{"formula": "B20 ruthenium monosilicide", "xc": "r²SCAN+rVV10", "unit cell volume [Å³]": 103.5, "number of formula units Z": 4}
{"formula": "LiTmS2", "sg": "No. 166", "xc": "DFT (PBEsol)", "unit cell volume (hexagonal axes, 12 atoms) [Å³]": 228.3}
{"formula": "FeCo2PtNi4", "sg": "No. 115", "xc": "DFT (PBEsol)", "unit cell volume (8 atoms) [Å³]": 89.62}
{"formula": "KCu2NbS4", "sg": "Ama2", "xc": "r2SCAN meta-GGA", "unit cell volume (32 atoms) [Å³]": 755.0, "volume per atom [Å³]": 23.59}
{"formula": "BeI2", "sg": "Ibam", "xc": "HSE06+D3", "unit cell volume (12 atoms) [Å³]": 383.5}
{"formula": "LiMnPO4", "sg": "I-4", "xc": "MACE-MPA-0 (machine-learned potential)", "unit cell volume (Z = 2) [Å³]": 184.5}
{"formula": "CdMgSSe", "sg": "No. 25", "xc": "DFT (PBEsol)", "unit cell volume (4 atoms) [Å³]": 101.3}
{"formula": "FeRh5", "sg": "No. 10", "xc": "PET-OMat-S (machine-learned potential)", "unit cell volume (Z = 1) [Å³]": 80.84}
{"formula": "Ge3N4 (germanium nitride)", "sg": "No. 215", "xc": "r2SCAN meta-GGA", "unit cell volume [Å³]": 81.62, "number of formula units Z": 1, "volume per atom [Å³]": 11.66}
{"formula": "YScZnIn", "sg": "No. 216", "xc": "r2SCAN meta-GGA", "unit cell volume [Å³]": 361.8, "number of atoms in the cell": 16}
{"formula": "scotlandite (lead sulfite)", "xc": "r2SCAN meta-GGA", "unit cell volume (10 atoms) [Å³]": 147.4, "volume per atom [Å³]": 14.74}
{"formula": "YHfIr2", "sg": "No. 123", "xc": "rev-vdW-DF2", "unit cell volume [Å³]": 74.39, "number of atoms in the cell": 4}
{"formula": "Ba5Ga5Pb", "sg": "P-6m2", "xc": "r2SCAN meta-GGA", "unit cell volume [Å³]": 345.1, "number of formula units Z": 1}
{"formula": "LaGeSbO6", "sg": "P312", "xc": "HSE06 hybrid DFT", "unit cell volume (Z = 1) [Å³]": 118.7, "volume per atom [Å³]": 13.19}
{"formula": "LiTaPtCd", "sg": "No. 216", "xc": "r2SCAN meta-GGA", "unit cell volume (Z = 4) [Å³]": 253.9}
{"formula": "CaPd2GeSi", "sg": "No. 107", "xc": "BLYP", "unit cell volume [Å³]": 196.0, "number of formula units Z": 2}
{"formula": "RbAlC2O6", "sg": "No. 148", "xc": "DFT-LDA", "unit cell volume (hexagonal axes, 30 atoms) [Å³]": 347.7, "volume per atom [Å³]": 11.59}
{"formula": "W3Al8", "sg": "No. 12", "xc": "r2SCAN meta-GGA", "unit cell volume [Å³]": 327.8, "number of atoms in the cell": 22}
{"formula": "CdHgSTe", "sg": "No. 25", "xc": "PET-MAD-S 1.6 (machine-learned potential)", "unit cell volume [Å³]": 121.4, "number of formula units Z": 1, "volume per atom [Å³]": 30.35}
{"formula": "Pd8AsP2", "sg": "Cm", "xc": "r2SCAN meta-GGA", "unit cell volume (Z = 2) [Å³]": 330.4}
{"formula": "Mn2Fe2PdNi3", "sg": "No. 12", "xc": "r2SCAN meta-GGA", "unit cell volume (Z = 2) [Å³]": 196.7, "volume per atom [Å³]": 12.29}
{"formula": "La2GeMoO8", "sg": "No. 82", "xc": "vdW-DF-cx", "unit cell volume [Å³]": 326.9, "number of formula units Z": 2, "volume per atom [Å³]": 13.62}
{"formula": "WMoIrAg", "sg": "No. 25", "xc": "DFT-LDA", "unit cell volume [Å³]": 59.50, "number of formula units Z": 1}
{"formula": "Gd7BiNb8O32", "sg": "No. 5", "xc": "r2SCAN meta-GGA", "unit cell volume (Z = 2) [Å³]": 1225}